DFT results

| Compound | Method | Remark | Result |
|---|---|---|---|
| antimonene/WSi2N4 heterobilayer | r²SCAN+rVV10 | - | binding energy per unit area 14.3 meV Å⁻²; vdW gap width 3.67 Å; interfacial dipole 0.176 eV |
| HfSSe/WS2 heterobilayer | r²SCAN+rVV10 | - | binding energy per unit area 15.82 meV Å⁻²; vdW gap width 3.427 Å; interfacial dipole 0.028 eV |
| In2Se3-oct/GaS heterobilayer | r²SCAN+rVV10 | - | binding energy per unit area 12.1 meV Å⁻²; vdW gap width 3.65 Å; interfacial dipole 0.0933 eV |
| HfS2/W0.75Mo0.25S2 heterobilayer | r²SCAN+rVV10 | - | binding energy per unit area 15.9 meV Å⁻²; vdW gap width 3.33 Å; interfacial dipole 0.0380 eV |
| WSeTe/MoSeTe heterobilayer | r²SCAN+rVV10 | - | binding energy per unit area 17.44 meV Å⁻²; vdW gap width 3.959 Å; interfacial dipole -0.021 eV |
| HfSSe on WSi2N4 | r²SCAN+rVV10 | - | binding energy per unit area 16.86 meV Å⁻²; vdW gap width 3.393 Å; interfacial dipole 0.12 eV |
| W0.25Mo0.75Se2/WSSe heterobilayer | r²SCAN+rVV10 | - | binding energy per unit area 17.6 meV Å⁻²; vdW gap width 3.54 Å; interfacial dipole 0.0422 eV |
| MoTe2 on BiTeBr | r²SCAN+rVV10 | unreliable, as it has next to no gap | binding energy per unit area 12.7 meV Å⁻²; vdW gap width 3.63 Å; interfacial dipole -0.0921 eV |
| PdS2/ZrS2 heterobilayer | r²SCAN+rVV10 | - | binding energy per unit area 14.55 meV Å⁻²; vdW gap width 3.219 Å; interfacial dipole -0.129 eV |
| GaGeTe/PtSeTe heterobilayer | r²SCAN+rVV10 | - | binding energy per unit area 13.20 meV Å⁻²; vdW gap width 3.90 Å; interfacial dipole -0.077 eV |
| MgAl2Se4/Bi2Se3 heterobilayer | r²SCAN+rVV10 | unreliable, as it has next to no gap | binding energy per unit area 12.43 meV Å⁻²; vdW gap width 3.514 Å |
| ZrSeS/MoTeSe heterobilayer | r²SCAN+rVV10 | - | binding energy per unit area 15.3 meV Å⁻²; vdW gap width 3.38 Å; interfacial dipole 0.0559 eV |
| LaOCl/ZrS3 heterobilayer | r²SCAN+rVV10 | - | binding energy per unit area 12.6 meV Å⁻²; vdW gap width 3.33 Å; interfacial dipole -0.0254 eV |
| InSe/MoO3 heterobilayer | r²SCAN+rVV10 | unreliable, as it has next to no gap | binding energy per unit area 8.96 meV Å⁻²; interfacial dipole -0.769 eV |
| WTeSe/BiOBr heterobilayer | r²SCAN+rVV10 | - | binding energy per unit area 13.86 meV Å⁻²; vdW gap width 3.484 Å; interfacial dipole 0.036 eV |
| GaSe/W0.75Mo0.25Se2 heterobilayer | r²SCAN+rVV10 | - | binding energy per unit area 14.56 meV Å⁻²; vdW gap width 3.53 Å; interfacial dipole -0.03 eV |
| BiTeI/HfSeS heterobilayer | r²SCAN+rVV10 | - | binding energy per unit area 11.7 meV Å⁻²; vdW gap width 3.51 Å; interfacial dipole -0.0435 eV |
| ZrS3/GaSe heterobilayer | r²SCAN+rVV10 | - | binding energy per unit area 14.22 meV Å⁻²; vdW gap width 3.495 Å; interfacial dipole -0.003 eV |
| ZrNCl on BiClTe | r²SCAN+rVV10 | - | binding energy per unit area 11.19 meV Å⁻²; vdW gap width 3.567 Å; interfacial dipole -0.065 eV |
| MgAl2S4/MoSi2N4 heterobilayer | r²SCAN+rVV10 | - | binding energy per unit area 16.3 meV Å⁻²; vdW gap width 3.37 Å |
| PtO2 on MoSi2N4 | r²SCAN+rVV10 | - | binding energy per unit area 20.2 meV Å⁻²; vdW gap width 2.85 Å; interfacial dipole 0.146 eV |
| MgCl2/GaSe heterobilayer | r²SCAN+rVV10 | - | binding energy per unit area 9.96 meV Å⁻²; vdW gap width 3.48 Å; interfacial dipole -0.0875 eV |
| BiClTe/Bi2Te3 heterobilayer | r²SCAN+rVV10 | - | binding energy per unit area 12.4 meV Å⁻²; vdW gap width 3.65 Å; interfacial dipole -0.0192 eV |
| PtSe2 on ZrNI | r²SCAN+rVV10 | - | binding energy per unit area 14.5 meV Å⁻²; vdW gap width 3.64 Å; interfacial dipole 0.148 eV |